DFT results

r2SCAN+D4 gives Te6S3O20 [Pmn21, no. 31] a net magnetisation per formula unit of 0.00 μB.

r2SCAN+rVV10 gives LaRbO2 [R-3m, no. 166] a net magnetic moment of 0.00 μB/formula unit.

DFT (LDA) gives BaSrCaFeO6 [F-43m] (remark: doubtful: the smearing may have much effect on the result) a magnetic moment of 3.87 μB/formula unit.

HISS gives MoMn2B4 [Immm] a net moment per formula unit of 5.74 μB.

DFT-r2SCAN predicts that PdIrNi2 [Pmmm, no. 47] has a magnetic moment per formula unit of 0.00 μB.

vdW-DF-cx predicts that Al2CrMnO4Cl4 [Fmm2, no. 42] (remark: another spin order may be lower) has a magnetic moment of 7.00 μB per formula unit.

DFT-r2SCAN predicts that SrSm2BeO5 [I4/mcm] (remark: 4f moments left out) has a total spin moment per formula unit of 0.00 μB.

DFT-r2SCAN gives Pu3ScNa4S8 [R-3m, no. 166] a net moment of 15.00 μB/formula unit.

r2SCAN+rVV10 gives V2BaTl4O8 [R-3m, no. 166] a magnetic moment of 0.00 μB per formula unit.

DFT-r2SCAN gives FeLuLa2O6 [Cmc21, no. 36] (remark: the magnetic order is undecided) a magnetic moment per formula unit of 5.0 μB.

DFT-PBE predicts that HgCs2Te [Fm-3m, no. 225] has a total magnetic moment of 0.00 μB per formula unit.

DFT-PBEsol gives Pd8Co [I4/mmm, no. 139] a total spin moment of 4.84 μB/formula unit.

DFT-PBEsol gives Co2Rh [Fd-3m, no. 227] a net magnetic moment of 4.55 μB/formula unit.

HSE06+D3 gives CdMgGe2N4 [Pc, no. 7] a total magnetic moment of 0.00 μB per formula unit.

DFT-r2SCAN predicts that FeMn3Li4As4O16 [Pm, no. 6] (remark: not the ground state) has a net magnetisation per formula unit of 19.00 μB.

DFT-r2SCAN predicts that LaBa2SbO6 [R-3, no. 148] has a net moment per formula unit of 0.00 μB.